Calculated properties

Q: What does LDA give for SrPtMnGe2 (I-4m2, no. 119) (remark: doubtful)?
A: The volume of the conventional unit cell (Z = 2) is 179.6 Å³.

Q: What does HSE06 give for Ga3AlPAs3 (Pmm2)?
A: The cell volume V is 177.6 Å³ and the number of atoms in the cell is 8.

Q: What does r2SCAN+D3(BJ) give for Al2PbBr6 (R3, no. 146)?
A: The cell volume V (hexagonal axes, Z = 3) is 904.8 Å³.

Q: What does r2SCAN+U give for Fe3RhO6 (R3, no. 146)?
A: The volume of the conventional unit cell (hexagonal axes) is 308.7 Å³, the number of atoms in the cell is 30 and the volume per atom is 10.29 Å³.

Task: estimate the r2SCAN result for sodium beryllium fluoroborate (P21, no. 4).
Answer: conventional cell volume (Z = 2) 182.5 Å³

Q: What does HSE06 give for Eu2Au4AgSn3 (P-4m2, no. 115)?
A: The conventional cell volume (Z = 1) is 244.6 Å³.

Task: estimate the PBEsol result for cubic double perovskite Sr2WCdO6 (Fm-3m, no. 225).
Answer: unit-cell volume (40 atoms) 551.3 Å³

Q: What does LDA give for PtPdSi4 (R-3m, no. 166)?
A: The volume of the unit cell (hexagonal axes) is 284.1 Å³ and the number of atoms in the cell is 18.

Task: estimate the LDA result for ThSi2-type yttrium disilicide.
Answer: cell volume V 219.2 Å³ and number of formula units Z 4

Q: What does r2SCAN give for Zr2V3Co (R-3m, no. 166)?
A: The unit cell volume (hexagonal axes, Z = 3) is 284.4 Å³.

Task: estimate the r2SCAN result for SnSi2CGe2 (P3m1, no. 156).
Answer: cell volume V (Z = 1) 116.8 Å³

Q: What does r2SCAN give for NiPd3Au6 (C2/m, no. 12)?
A: The unit cell volume (20 atoms) is 322.2 Å³ and the volume per atom is 16.11 Å³.

Q: What does PET-OMAD-S+D3(BJ) (machine-learned potential) give for tantala (C2/m, no. 12)?
A: The conventional cell volume (Z = 2) is 191.2 Å³ and the volume per atom is 13.66 Å³.

Q: What does PBE give for Fe5Ni3B4 (Pm, no. 6)?
A: The volume of the unit cell is 107.6 Å³ and the number of formula units Z is 1.

Q: What does r2SCAN+D3(BJ) give for Cs3KH4 (Pm-3m)?
A: The cell volume V is 238.1 Å³, the number of atoms in the cell is 8 and the volume per atom is 29.76 Å³.

Q: What does PBE give for ZrTi3N4 (Cmmm, no. 65)?
A: The conventional cell volume (16 atoms) is 164.4 Å³.

Task: estimate the HSE06 result for La4PdO8 (Cmmm, no. 65).
Answer: cell volume (Z = 2) 369.9 Å³

Task: estimate the AM05 result for YAgSSe (P21, no. 4).
Answer: volume of the conventional unit cell (8 atoms) 179.0 Å³

Task: estimate the HSE06 result for Sr3Be3Sb2AsH3 (R3, no. 146).
Answer: unit-cell volume (hexagonal axes, Z = 3) 651.9 Å³

Q: What does PBEsol give for Sc5AsTe4 (Immm)?
A: The cell volume is 470.2 Å³ and the number of formula units Z is 2.

Task: estimate the r2SCAN result for Co6Fe3Ge3O16 (P1, no. 1).
Answer: volume of the unit cell (28 atoms) 289.0 Å³

Q: What does PBE give for aluminum (I4/mmm, no. 139)?
A: The unit cell volume (2 atoms) is 32.93 Å³.

Q: What does PBEsol give for InGa6N5As2 (R3m, no. 160)?
A: The unit cell volume (hexagonal axes) is 621.8 Å³, the number of formula units Z is 3 and the volume per atom is 14.80 Å³.

Q: What does MACE-MPA-0 (machine-learned potential) give for Ti2CSb (P63/mmc, no. 194)?
A: The unit cell volume is 119.9 Å³ and the number of atoms in the cell is 8.